r²SCAN+rVV10 shifted to the HSE06 gap predicts that C8H18N2NiO6 [P21] has a refractive index at 589 nm normal to the ab plane of 1.58, a refractive index for 589 nm light polarised parallel to the b-axis of 1.59 and an a-axis refractive index at 589 nm of 1.61.
r²SCAN+rVV10 shifted to the HSE06 gap gives C8H16Au2N8Zn [C2/m, No. 12] a refractive index at 589 nm nearly parallel to a* of 1.83, a refractive index for 589 nm light polarised parallel to the b-axis of 1.86 and a principal refractive index at 589 nm (axis inclined 4° to c) of 2.26.
r²SCAN shifted to the HSE06 gap predicts that Tl3KF6 [P21/c, No. 14] has a refractive index for 589 nm light polarised parallel to the b-axis of 1.74, a refractive index at 589 nm for light polarized nearly perpendicular to the ab plane of 1.74 and an index of refraction at 10° to the a-axis for a wavelength of 589 nm of 1.75.
r²SCAN+U shifted to the HSE06 gap predicts that ScFeSr3O6 [R-3c, No. 167] has a refractive index for 589 nm light polarised normal to the c axis of 1.97 and a refractive index n in the crystallographic c direction at λ = 589 nm of 2.09.
r²SCAN+rVV10 shifted to the HSE06 gap predicts that Tl2SmTbS4 [P2/m] has a refractive index for 589 nm light polarised parallel to the b-axis of 2.74, an a-axis refractive index at 589 nm of 2.74 and a refractive index at 589 nm normal to the ab plane of 2.82.
r²SCAN+rVV10 shifted to the HSE06 gap gives GeI2 [P63mc] a refractive index for 589 nm light polarised normal to the c axis of 3.18 and a refractive index n in the crystallographic c direction at λ = 589 nm of 2.95.
r²SCAN+rVV10 shifted to the HSE06 gap gives Dy2PmCs3Te6 [C2/m, No. 12] a refractive index at 589 nm normal to the ab plane of 2.63, a refractive index for 589 nm light polarised parallel to the b-axis of 2.85 and an a-axis refractive index at 589 nm of 2.85.
r²SCAN shifted to the HSE06 gap gives Nb2O13Se4 [Pc, No. 7] a refractive index for 589 nm light polarised parallel to the b-axis of 2.05, a refractive index at 589 nm for light polarized nearly perpendicular to the ab plane of 2.11 and an index of refraction at 6° to the a-axis for a wavelength of 589 nm of 2.16.
r²SCAN+rVV10 shifted to the HSE06 gap predicts that C12H12Ag2N8Zn [P-421c] has a refractive index for 589 nm light polarised normal to the c axis of 1.82 and a refractive index n in the crystallographic c direction at λ = 589 nm of 1.81.
r²SCAN+rVV10 shifted to the HSE06 gap gives Na3Pm2YSe6 [C2/m] a refractive index at 589 nm normal to the ab plane of 2.42, an a-axis refractive index at 589 nm of 2.60 and a refractive index for 589 nm light polarised parallel to the b-axis of 2.60.
r²SCAN shifted to the HSE06 gap predicts that Mg4NaP3 [R-3m, No. 166] has a refractive index for 589 nm light polarised normal to the c axis of 2.81 and a refractive index n in the crystallographic c direction at λ = 589 nm of 2.95.
r²SCAN shifted to the HSE06 gap gives VNpPaO6 [P-31c, No. 163] a refractive index for 589 nm light polarised normal to the c axis of 2.43 and a refractive index n in the crystallographic c direction at λ = 589 nm of 2.35.
r²SCAN+U shifted to the HSE06 gap predicts that VTiBa2O6 [I4/mmm, No. 139] has a refractive index for 589 nm light polarised normal to the c axis of 2.40 and a refractive index n in the crystallographic c direction at λ = 589 nm of 2.49.
r²SCAN+rVV10 shifted to the HSE06 gap predicts that In2LiNaTe4 [I-4, No. 82] has a refractive index for 589 nm light polarised normal to the c axis of 2.80 and a refractive index n in the crystallographic c direction at λ = 589 nm of 2.86.
r²SCAN shifted to the HSE06 gap with spin–orbit coupling predicts that Sn2Sb2Se5 [P-3m1, No. 164] has a refractive index for 589 nm light polarised normal to the c axis of 4.80 and a refractive index n in the crystallographic c direction at λ = 589 nm of 6.01.
r²SCAN+U shifted to the HSE06 gap gives MoTiBa2O6 [I4/mmm, No. 139] a refractive index for 589 nm light polarised normal to the c axis of 2.86 and a refractive index n in the crystallographic c direction at λ = 589 nm of 3.00.
r²SCAN+rVV10 shifted to the HSE06 gap gives C22H36N2O8S2 [P-1, No. 2] a principal refractive index at 589 nm (axis inclined 53° to c) of 1.57, a refractive index at 589 nm in a direction 36° from the b axis of 1.73 and a principal refractive index at 589 nm (axis inclined 38° to c) of 1.89.
r²SCAN shifted to the HSE06 gap predicts that BaCaB2O5 [P21/c] has an index of refraction at 3° to the a-axis for a wavelength of 589 nm of 1.66, a refractive index for 589 nm light polarised parallel to the b-axis of 1.69 and a refractive index at 589 nm for light polarized nearly perpendicular to the ab plane of 1.70.
r²SCAN shifted to the HSE06 gap gives K2La2O7B2 [P21/c, No. 14] a principal refractive index at 589 nm (axis inclined 52° to c) of 1.78, a refractive index for 589 nm light polarised parallel to the b-axis of 1.79 and an index of refraction at 24° to the a-axis for a wavelength of 589 nm of 1.80.
r²SCAN+U shifted to the HSE06 gap gives Co2Na2F7 [C2/m, No. 12] a principal refractive index at 589 nm (axis inclined 10° to c) of 1.72, a refractive index for 589 nm light polarised parallel to the b-axis of 1.82 and an index of refraction at 25° to the a-axis for a wavelength of 589 nm of 2.00.
r²SCAN+rVV10 shifted to the HSE06 gap predicts that C6H8N2O4 [P21/c, No. 14] has an index of refraction at 18° to the a-axis for a wavelength of 589 nm of 1.48, a refractive index for 589 nm light polarised parallel to the b-axis of 1.70 and a principal refractive index at 589 nm (axis inclined 10° to c) of 1.79.
r²SCAN shifted to the HSE06 gap gives RuRb5O4F2 [Amm2, No. 38] an a-axis refractive index at 589 nm of 1.71, a refractive index for 589 nm light polarised parallel to the b-axis of 1.71 and a refractive index n in the crystallographic c direction at λ = 589 nm of 1.70.
r²SCAN shifted to the HSE06 gap predicts that Ga2Sr3S6 [C2/c, No. 15] has a principal refractive index at 589 nm (axis inclined 4° to c) of 2.22, a refractive index for 589 nm light polarised parallel to the b-axis of 2.26 and a refractive index at 589 nm nearly parallel to a* of 2.29.
r²SCAN shifted to the HSE06 gap predicts that Rb2GaPu3O12 [C2/m] has a principal refractive index at 589 nm (axis inclined 17° to c) of 2.22, an index of refraction at 48° to the a-axis for a wavelength of 589 nm of 2.29 and a refractive index for 589 nm light polarised parallel to the b-axis of 2.60.